Simulation summary

## cubic MnBa₂PoO₆ (space group Fm3̄m)
r2SCAN meta-GGA results
Curie Weiss temperature: -130 K

## monoclinic Mn₃La₂Sb₃O₁₄ (space group C2/m)
r2SCAN+U results
Curie Weiss temperature: -15 K